r2SCAN+D4 run on Au2SO4 (Ccce) finished: atomic volume = 17.0 A^3/atom
DFT-HSE06 run on tetragonal Cu2HgSnTe4 (I-42m, no. 121) finished: calculated direct band gap = 0.40 eV
DFT-r2SCAN run on KGaO2 (Pna21) finished: ε∞ (r2SCAN) = 2.93
DFT-r2SCAN run on tetragonal AlPt3 (P4/mbm, no. 127), H(i) finished: Eb of one added H atom = -0.46 eV, lattice volume expansion due to a single hydrogen interstitial = 3.4 Å3, change in the cell's net magnetic moment due to a single hydrogen interstitial = 0.00 Bohr magnetons